First-principles data

When AgBiBr5ClFr2 (space group I4mm) is calculated with GGA-PBEsol, the mean electronic relative permittivity is 5.379 and the long-wavelength refractive index (mean over directions) is 2.319.
When amorphous P2O5 is calculated with r2SCAN+rVV10 (remark: a learned potential made the glass), the harmonic heat capacity (500 K) is 0.955 J/(g K) and the harmonic heat capacity (600 K) is 1.02 J/(g K).
We ran r²SCAN on ordered Mg0.75Zn0.25S (space group Pmn21) and found that its density is 2.53 g/cm³, its energy above competing phases is 26 meV/atom and its cohesive energy is 3.78 eV/atom.
When Ga2NiPr (space group Cmmm) is calculated with r²SCAN, the field gradient Vzz (Ni) is -3.03 ×10²¹ V/m², the field gradient's asymmetry (Ni) is 0.15, the quadrupole coupling size (Ni) is 11.9 MHz and the highest NQR line (Ni) is 5.96 MHz.
When the (10-13) surface of MnCuGa (space group P63/mmc) is calculated with r²SCAN, the surface energy is 1.39 J/m2.
When H2Mg7O16Si4 (space group C2) is calculated with r2SCAN0, the isotropic shear modulus is 102 GPa, the isotropic Young's modulus is 250 GPa and the isotropic Poisson's ratio is 0.230.
When Ni on Zr's site in CaZr2TeO8 (space group Cmmm) (in the growth that favours it most) is calculated with r2SCAN with HSE06 band edges, the formation energy with Fermi level at valence band top (charge -1) is 4.26 eV, the formation energy with Fermi level at valence band top (charge -2) is 6.15 eV and the formation energy with Fermi level at valence band top (charge -3) is 10.05 eV.
When FeO5Te2 (space group Pna21) is calculated with r2SCAN+U, the mean electron mass is 1.30 m_e.